First-principles data

ordered LiIn0.5Ga0.5Te2 [I-4] by r²SCAN (remark: doubtful: it includes the strain energy of another functional's geometry) => energy of mixing from LiGaTe2 and LiInTe2 in the I-42d structure 1.424 meV/atom
KAg3TiS4 [P-43m] by r²SCAN => electronic permittivity by r2SCAN 4.81
TlBO2 [P21] by r2SCAN+rVV10 => computed least direct gap 3.29 eV
ordered Mg0.5Zn0.5O [P4/mmm], under biaxial strain of +2.4% in the (001) plane, other dimensions fixed by GGA-PBEsol => mean distance to the nearest neighbour 2.118 Å, shortest distance from Mg to its first shell of neighbours 2.118 Å, longest distance from Mg to its first shell of neighbours 2.174 Å